DFT results

tetragonal Ca₂VWO₆ (I4/m) by r2SCAN+U -> magnetic moment 0.00 μB/formula unit
triclinic C₄H₁₆Cl₂CuN₄O₈ (P-1) by r2SCAN+U+rVV10 -> net magnetic moment 1.00 μB per formula unit
monoclinic Ga₂BAs₃ (Cc) by DFT-r2SCAN -> magnetic moment per formula unit 0.00 μB
NiAu (P-6m2) by LAK (remark: another spin order may be lower) -> total magnetic moment 0.66 μB per formula unit